Calculated properties

W4S3Se5 [Pm]
functional: GFN1-xTB (tight binding)
remark: doubtful: it relaxed to a cell whose proportions differ from the given one's by over 8%
volume of the conventional unit cell (12 atoms): 216.6 Å³

Sc2Ge2Te5 [No. 6]
functional: r2SCAN+rVV10
conventional cell volume (Z = 2): 517.1 Å³

Sr6Sb2AsBr3 [No. 12]
functional: DFT (PBEsol)
volume of the conventional unit cell (24 atoms): 823.5 Å³
volume per atom: 34.31 Å³

HgCaBa [No. 107]
functional: r2SCAN meta-GGA
cell volume: 227.3 Å³
number of atoms in the cell: 6

Bi2O2S [C2/c]
functional: DFT (PBEsol)
unit-cell volume (20 atoms): 371.7 Å³
volume per atom: 18.58 Å³

GaInCu2SeS3 [No. 1]
functional: r2SCAN meta-GGA
volume of the unit cell: 165.0 Å³
number of formula units Z: 1

Mg6NiMnO8 [P4/mmm]
functional: r2SCAN+U
cell volume: 152.6 Å³
number of formula units Z: 1

Ta3Ge2Sn [P3m1]
functional: DFT-LDA
unit-cell volume (Z = 2): 242.7 Å³
volume per atom: 20.23 Å³

NbTaAsP [No. 44]
functional: PET-OMat-S (machine-learned potential)
unit-cell volume: 134.9 Å³
number of formula units Z: 2

BaS2 (barium disulfide) [No. 71]
functional: DFT-LDA
cell volume (6 atoms): 169.7 Å³

NbCuO3 [No. 148]
functional: PET-OMat-S (machine-learned potential)
unit cell volume (hexagonal axes): 354.7 Å³
number of atoms in the cell: 30

Al5Cu [No. 164]
functional: DFT (PBEsol)
unit-cell volume (Z = 2): 183.5 Å³

AlIrNbLi [No. 111]
functional: DFT (PBEsol)
volume of the unit cell (Z = 4): 232.7 Å³

Rb2Te2 [No. 55]
functional: r2SCAN+rVV10
volume of the unit cell: 308.7 Å³
number of formula units Z: 2
volume per atom: 38.59 Å³

hedenbergite (FeCaSi2O6)
functional: r2SCAN0
cell volume: 445.2 Å³
number of atoms in the cell: 40

TiAl3 [P-1]
functional: BEEF-vdW
conventional cell volume: 63.36 Å³
number of atoms in the cell: 4

Pb2NbSnO6 [P4/mmm]
functional: DFT (PBEsol)
unit cell volume (Z = 1): 134.6 Å³

In2GaAs3 [Imm2]
functional: PBE+D3
volume of the conventional unit cell (Z = 2): 325.7 Å³

NiAgBi4 [P4/mmm]
functional: HSE06 hybrid DFT
unit-cell volume (6 atoms): 159.0 Å³

S3O4 [No. 47]
functional: PBE+D3(BJ)
unit-cell volume: 230.0 Å³
number of formula units Z: 2

ZnSb2 [No. 14]
functional: PET-OMat-S (machine-learned potential)
unit cell volume (Z = 8): 774.6 Å³

FeTiHf [No. 74]
functional: r2SCAN meta-GGA
unit-cell volume (12 atoms): 196.7 Å³
volume per atom: 16.39 Å³

V9O22 [No. 1]
functional: r2SCAN+U
volume of the unit cell (Z = 2): 729.1 Å³
volume per atom: 11.76 Å³

RuPtW [No. 129]
functional: DFT-LDA
volume of the conventional unit cell (6 atoms): 87.02 Å³
volume per atom: 14.50 Å³